DFT results

Calculations on MgSb2O6 (space group P42/mnm) with GGA-PBEsol yield a conventional cell volume (Z = 2) of 203.9 Å³. With GGA-PBEsol, we obtain for Ca$_3$Ga$_2$P$_4$ (space group C2/c) a conventional cell volume (36 atoms) of 781.0 Å³ and a volume per atom of 21.69 Å³.